First-principles data

r2SCAN meta-GGA gives Ba2Zr2Si3O12 (space group P213) a distance to the convex hull of 23 meV per atom, a cohesive energy per atom of 6.70 eV/atom and a ρ of 4.42 g/cm³. r2SCAN+rVV10 gives Ag3AlSe3 (space group P21/c) a distance to the convex hull of 34 meV per atom, a cohesive energy per atom of 3.48 eV/atom and a ρ of 6.06 g/cm³. r2SCAN meta-GGA predicts that Mg$_2$PdO$_4$ (space group No. 65) has a distance to the convex hull of 0.0 meV per atom, a cohesive energy per atom of 4.65 eV/atom and a ρ of 4.80 g/cm³. r2SCAN+rVV10 gives BaAlCl$_5$ (space group No. 15) a distance to the convex hull of 119 meV per atom, a cohesive energy per atom of 4.04 eV/atom and a ρ of 2.32 g/cm³. r2SCAN meta-GGA gives MgSnTeO$_6$ (space group No. 150) a distance to the convex hull of 0.0 meV per atom, a cohesive energy per atom of 4.53 eV/atom, a ρ of 5.87 g/cm³ and a formation energy E$_f$ calculated with spin–orbit coupling (SOC) of -1.817 eV/atom. r2SCAN+rVV10 predicts that RbMgNpTe$_3$ (space group No. 63) has a distance to the convex hull of 12 meV per atom, a cohesive energy per atom of 3.80 eV/atom, a ρ of 5.51 g/cm³ and a formation energy E$_f$ calculated with spin–orbit coupling (SOC) of -1.214 eV/atom. r2SCAN+rVV10 gives Rb2Ag2SrI6 (space group C2/m) a distance to the convex hull of 77 meV per atom, a cohesive energy per atom of 2.89 eV/atom, a ρ of 4.28 g/cm³ and a formation energy E$_f$ calculated with spin–orbit coupling (SOC) of -1.177 eV/atom. r2SCAN meta-GGA gives Cs2As2O5 (space group P1) a distance to the convex hull of 42 meV per atom, a cohesive energy per atom of 4.00 eV/atom and a ρ of 4.43 g/cm³. r2SCAN meta-GGA gives Ca$_2$La$_2$Y$_3$ (space group No. 65) a distance to the convex hull of 102 meV per atom, a cohesive energy per atom of 3.38 eV/atom and a ρ of 4.04 g/cm³. r2SCAN+rVV10 gives C$_{12}$H$_8$N$_6$ (space group No. 14) a distance to the convex hull of 327 meV per atom, a cohesive energy per atom of 5.22 eV/atom and a ρ of 1.62 g/cm³. r2SCAN meta-GGA gives Rb$_2$Sr(SeO$_3$)$_2$ (space group No. 166) a distance to the convex hull of 8 meV per atom, a cohesive energy per atom of 4.09 eV/atom and a ρ of 4.10 g/cm³. r2SCAN meta-GGA predicts that TlAgPuS$_3$ (space group No. 63) has a distance to the convex hull of 0.0 meV per atom, a cohesive energy per atom of 3.96 eV/atom, a ρ of 7.24 g/cm³ and a formation energy E$_f$ calculated with spin–orbit coupling (SOC) of -1.095 eV/atom. r2SCAN meta-GGA gives Nd$_2$NCl$_2$F (space group No. 72) (remark: 4f levels left out) a distance to the convex hull of 0.0 meV per atom and a ρ of 5.62 g/cm³. r2SCAN+U predicts that NaLiMnO$_3$ (space group No. 12) has a distance to the convex hull of 15 meV per atom and a ρ of 3.95 g/cm³. r2SCAN meta-GGA gives CsCuScF$_6$ (space group No. 74) a distance to the convex hull of 5 meV per atom, a cohesive energy per atom of 4.75 eV/atom and a ρ of 3.96 g/cm³. r2SCAN+rVV10 gives C7H12ClNO3S (space group P-1) a distance to the convex hull of 161 meV per atom, a cohesive energy per atom of 4.41 eV/atom and a ρ of 1.54 g/cm³. r2SCAN+rVV10 gives Cu$_2$Cd$_3$Br$_8$ (space group No. 12) a distance to the convex hull of 18 meV per atom, a cohesive energy per atom of 2.67 eV/atom and a ρ of 5.28 g/cm³. r2SCAN meta-GGA gives RaAlSi$_5$O$_2$N$_7$ (space group No. 1) a distance to the convex hull of 0.0 meV per atom, a cohesive energy per atom of 6.00 eV/atom, a ρ of 4.42 g/cm³ and a formation energy E$_f$ calculated with spin–orbit coupling (SOC) of -1.772 eV/atom. r2SCAN+U gives TiNbO$_4$ (space group No. 12) a distance to the convex hull of 0.0 meV per atom and a ρ of 4.31 g/cm³. r2SCAN meta-GGA gives K$_2$Zn$_3$S$_4$ (space group No. 72) a distance to the convex hull of 0.0 meV per atom, a cohesive energy per atom of 3.14 eV/atom and a ρ of 3.26 g/cm³. r2SCAN+rVV10 gives C$_{20}$H$_{36}$N$_2$O$_4$ (space group No. 2) a distance to the convex hull of 97 meV per atom, a cohesive energy per atom of 4.45 eV/atom and a ρ of 1.22 g/cm³. r2SCAN+U predicts that Ag$_2$PbNpBr$_8$ (space group No. 2) has a distance to the convex hull of 18 meV per atom and a ρ of 5.32 g/cm³. r2SCAN+U gives CaCrP$_2$O$_7$ (space group No. 14) a distance to the convex hull of 55 meV per atom and a ρ of 3.34 g/cm³. r2SCAN meta-GGA predicts that TaOsSb (space group F-43m) has a distance to the convex hull of 0.0 meV per atom, a cohesive energy per atom of 6.55 eV/atom, a ρ of 13.78 g/cm³ and a formation energy E$_f$ calculated with spin–orbit coupling (SOC) of -0.338 eV/atom. r2SCAN+rVV10 predicts that Na₄Sc₃UTe₈ (space group R3̄m) has a distance to the convex hull of 14 meV per atom, a cohesive energy per atom of 4.03 eV/atom, a ρ of 5.21 g/cm³ and a formation energy E$_f$ calculated with spin–orbit coupling (SOC) of -1.318 eV/atom. r2SCAN meta-GGA predicts that Li2RaSiS4 (space group I-42m) has a distance to the convex hull of 8 meV per atom, a cohesive energy per atom of 4.19 eV/atom, a ρ of 3.58 g/cm³ and a formation energy E$_f$ calculated with spin–orbit coupling (SOC) of -1.554 eV/atom. r2SCAN+rVV10 predicts that TlSrSeCl (space group No. 160) has a distance to the convex hull of 47 meV per atom, a cohesive energy per atom of 3.89 eV/atom, a ρ of 5.27 g/cm³ and a formation energy E$_f$ calculated with spin–orbit coupling (SOC) of -1.776 eV/atom. r2SCAN+U gives Rb$_2$CuCl$_4$·2H$_2$O (space group No. 136) a distance to the convex hull of 1 meV per atom and a ρ of 2.94 g/cm³. r2SCAN+U gives Cu$_6$CrO$_8$ (space group No. 200) a distance to the convex hull of 156 meV per atom and a ρ of 5.90 g/cm³. r2SCAN meta-GGA predicts that double perovskite Sr$_2$YTaO$_6$ has a distance to the convex hull of 0.0 meV per atom, a cohesive energy per atom of 6.74 eV/atom, a ρ of 6.38 g/cm³ and a formation energy E$_f$ calculated with spin–orbit coupling (SOC) of -3.469 eV/atom. r2SCAN+U gives Rb$_6$NiSi$_2$O$_8$ (space group No. 2) a distance to the convex hull of 23 meV per atom and a ρ of 3.92 g/cm³. r2SCAN+U predicts that Ni$_2$Mn$_3$Cr(PO$_4$)$_6$ (space group No. 1) has a distance to the convex hull of 30 meV per atom and a ρ of 3.62 g/cm³.